Compound, Symmetry, Method, Bulk modulus [GPa]
ZrZnSn₂, P4/mmm, GGA-PBEsol, 90
BeCdSnSiP₄, I-4, GGA-PBEsol, 79
Y3In5O12, Ia-3d, r²SCAN, 141
Pd₅Ge, C2/m, r²SCAN, 170
SrMgSbI, R-3m, r²SCAN+rVV10, 23
Hf₄AlC₃, P6₃/mmc, r²SCAN, 178
hollandite-type KAlTi₃O₈, Cm, r²SCAN, 150
Ca₂TiO₄, I4/mmm, r²SCAN, 155